Simulation summary

Crystal & Symmetry & System & Functional & Calculated energy gap [eV] \\
\hline
MnAuLi & I4mm & - & LDA & 0.0 \\
orthorhombic Mg$_2$Zn$_2$SSe$_3$ & No. 42 & superlattice period 3 + 3 & HSE06 & 3.0 \\